crystal, space group, system, functional, remark, ΔE_f(q = +1) with the Fermi energy at the VBM [eV]
Na3SiSe4, P21/c, "Br on Se's site, site 4e at 0.14 0.68 0.58, in the growth that favours it most", r2SCAN+rVV10 with HSE06 band edges, further charges may be stable, 0.11